Simulation summary

formula & symmetry & case & theory & remark & result \\
\hline
IGZO & #10 & complex of a Ga monovacancy and an O monovacancy (V_{Ga}–V_{O}), alloy with ordered site occupancy & PBE0 & v_Ga(-2) can rearrange into a lower defect; v_Ga can rearrange into a lower defect & binding energy (positive if they attract) (v_Ga(-2) + v_O(+2) → v_Ga–v_O(0)) 2.61 eV \\
β-Ga2O3 & C2/m & Be on Ga's site next to Ti on Ga's site & HSE06 & the host may rearrange around Be_Ga–Ti_Ga(+2) & binding energy (positive if they attract) (Fermi level at the host's own trapped hole's level) -0.17 eV \\
HfZrO4 & Pc & W on Hf's site next to a vacancy of Zr, an ordered alloy & HSE06 & some electrons of W_Hf–v_Zr(-8) may be the host's own; W_Hf–v_Zr(-8) may not be converged; the host may rearrange around W_Hf–v_Zr(-8); some electrons of W_Hf(-4) may be the host's own; v_Zr can rearrange into a lower defect; a level of W_Hf–v_Zr may be missing & binding energy (positive if they attract) (W_Hf(-4) + v_Zr(-4) → W_Hf–v_Zr(-8)) -1.40 eV \\
gallium(III) arsenide & - & complex of an O substitutional on As and an O substitutional on As (O_{As}–O_{As}) & r2SCAN & - & binding energy (positive if they attract) (O_As(+1) + O_As(+1) → O_As–O_As(+2)) 0.06 eV \\
HfO2 & Pca21 & F on O's site next to Mg on Hf's site & PBE0 & the host may rearrange around F_O–Mg_Hf(+1); the host may rearrange around Mg_Hf(0) & binding energy (positive if they attract) (F_O(+1) + Mg_Hf(0) → F_O–Mg_Hf(+1)) 0.68 eV \\
monoclinic zirconium oxide & - & complex of a Ca substitutional on Zr and a Ca substitutional on Zr (Ca_{Zr}–Ca_{Zr}) & r2SCAN & - & binding energy (positive if they attract) (Ca_Zr(-2) + Ca_Zr(-2) → Ca_Zr–Ca_Zr(-4)) -0.64 eV \\
silicon & - & complex of Sn at a substitutional site and Co at an interstitial site (Sn_{Si}–Co_{i}) & r2SCAN & - & binding energy (positive if they attract) (Sn_Si(0) + Co_i(+1) → Sn_Si–Co_i(+1)) 0.00 eV \\
cubic yttrium(III) oxide & - & complex of a Si substitutional on Y and an O monovacancy (Si_{Y}–V_{O}) & r2SCAN & - & binding energy (positive if they attract) (Si_Y(+1) + v_O(+2) → Si_Y–v_O(+3)) 0.82 eV; binding energy (positive if they attract) (Si_Y(+1) + v_O(+1) → Si_Y–v_O(+2)) 0.52 eV; binding energy (positive if they attract) (Si_Y(+1) + v_O(0) → Si_Y–v_O(+1)) 0.77 eV; binding energy (positive if they attract) (Si_Y(-1) + v_O(0) → Si_Y–v_O(-1)) 1.04 eV \\
beta-silicon nitride & - & complex of a Ge substitutional on Si and a P substitutional on Si (Ge_{Si}–P_{Si}) & r2SCAN & Ge_Si–P_Si(-3) has rearranged away from the named sites; some electrons of Ge_Si–P_Si(-3) may be the host's own & binding energy (positive if they attract) (Ge_Si(-2) + P_Si(-1) → Ge_Si–P_Si(-3)) -0.49 eV \\
wurtzite ZnO & P63mc & F on O's site next to interstitial H & HSE06 & - & binding energy (positive if they attract) (Fermi level at the conduction band's bottom) -0.29 eV; binding energy (positive if they attract) (between neutral defects) -0.29 eV \\
4H-silicon carbide & #186 & complex of a Cl substitutional on C and a vanadium substitutional on Si & HSE06 & - & binding energy (positive if they attract) (Fermi level at the valence band's top) 0.04 eV; binding energy (positive if they attract) (Fermi level at mid-gap) 2.06 eV; binding energy (positive if they attract) (Fermi level at the conduction band's bottom) 0.95 eV; binding energy (positive if they attract) (between neutral defects) 2.13 eV \\
h-boron nitride & #194 & complex of a B monovacancy and H at an interstitial site (V_{B}–H_{i}) & HSE06 & v_B can rearrange into a lower defect & binding energy (positive if they attract) (Fermi level at the valence band's top) 1.90 eV; binding energy (positive if they attract) (Fermi level at mid-gap) 4.58 eV; binding energy (positive if they attract) (between neutral defects) 5.52 eV \\